First-principles data

With r2SCAN meta-GGA, we obtain for ordered HgSe0.6Te0.4 in #44 a mean atomic volume of 31.8 Å3/atom.
With GGA-PBEsol, we obtain for V3Ni in Pm-3n a mean atomic volume of 12.2 Å3/atom.